DFT results

Q: What does r2SCAN meta-GGA give for LiCs<sub>5</sub>SbAs (R3m, No. 160)?
A: The m<sub>e</sub>* is 0.21 m₀.

Task: estimate the rSCAN result for K<sub>3</sub>BBi<sub>2</sub> (C2/c, No. 15).
Answer: m<sub>e</sub>* 0.50 m₀

Q: What does r2SCAN meta-GGA give for Ta<sub>2</sub>O<sub>5</sub> (Cm, No. 8)?
A: The m<sub>e</sub>* is 3.40 m₀.

Task: estimate the r2SCAN meta-GGA result for Ag<sub>6</sub>LaF<sub>12</sub> (R-3, No. 148).
Answer: m<sub>e</sub>* 4.60 m₀

Q: What does r2SCAN meta-GGA give for AlCa<sub>2</sub>GeP (P2<sub>1</sub>/m, No. 11)?
A: The m<sub>e</sub>* is 0.29 m₀.

Q: What does GGA-PBEsol give for tetragonal perovskite NbKO<sub>3</sub> (+3.6% shear strain between [110] and [001]) (remark: doubtful: the cells may differ in a second way, such as a distortion that only some of them made, so their differences needn't come from the stated change)?
A: The m<sub>e</sub>* is 0.49 m₀.

Q: What does r2SCAN meta-GGA give for RhYCa<sub>3</sub>O<sub>6</sub> (R-3c, No. 167)?
A: The m<sub>e</sub>* is 5.00 m₀.

Task: estimate the r²SCAN+rVV10 result for C<sub>16</sub>H<sub>10</sub>F<sub>4</sub>O<sub>2</sub>S<sub>2</sub> (C2/c, No. 15).
Answer: m<sub>e</sub>* 10.00 m₀